Calculated properties

Within DFT (PBE), YOsC (space group P42/mmc) is found to have a volumetric mass density of 9.72 g/cm^3, a cohesive energy Ec of 7.01 eV per atom and an electronic DOS g(EF) of 0.52 per eV per atom.